Calculated properties

With PBEsol, we obtain for Ta$_2$MoGeSi$_5$ [Cm] a mean distance d$_{avg}$ of the 10 nearest atoms from the Ta site of 2.683 Å.